Calculated properties

r2SCAN+rVV10 predicts that C13H19N3O2 [P21] has an average electron effective mass of 22.00 m₀.